GGA-PBEsol run on Sn5SSe4 (#12) finished: cell volume = 515.9 Å³, number of formula units Z = 2, volume per atom = 25.80 Å³